First-principles data

r²SCAN gives Mg8Sn3Ge (Pm-3m) a hydrostatic bulk modulus of 48.1 GPa. r²SCAN+rVV10 predicts that TaNb2Se2S4 (P3m1, no. 156) has a hydrostatic bulk modulus of 34.5 GPa. r²SCAN predicts that BiNbO4 (C2/c, no. 15) has a hydrostatic bulk modulus of 132 GPa. r²SCAN+rVV10 gives C7H4CdN4O3 (P21/c, no. 14) a hydrostatic bulk modulus of 23.4 GPa. r²SCAN predicts that Ba4ZnNb3O12 (Im-3m, no. 229) has a hydrostatic bulk modulus of 158 GPa. r²SCAN predicts that Sr3Be2O5 (P21/c, no. 14) has a hydrostatic bulk modulus of 60.4 GPa. r²SCAN predicts that BiTa(P2O7)2 (P21/c, no. 14) has a hydrostatic bulk modulus of 102 GPa. r²SCAN predicts that BaSc2(P2O7)2 (P-1) has a hydrostatic bulk modulus of 45.0 GPa. r²SCAN+U gives NiPtTaO6 (P42nm) a hydrostatic bulk modulus of 206 GPa.